Calculated properties

Sr₂Cu₂NpSe₅ (C2/m) was studied in r2SCAN+rVV10, where its energy above the convex hull equals 0.0 meV atom⁻¹, its cohesive energy equals 4.58 eV atom⁻¹, its density equals 6.45 g cm⁻³ and its heat of formation with spin-orbit effects included equals -1.515 eV atom⁻¹.
ScFe4Sn6 (I-42m) was studied in DFT-r2SCAN, where its G equals 28.7 GPa, its elastic modulus (E) equals 76.3 GPa, its transverse contraction ratio equals 0.33, its density equals 7.39 g cm⁻³, its B equals 75.6 GPa and its elastic anisotropy (universal index) equals 1.2.